Computed values

crystal  symmetry  functional  conventional cell volume (11 atoms) [Å³]
trigonal Ba3Au2Zn2P4  #164  DFT (PBEsol)  260.8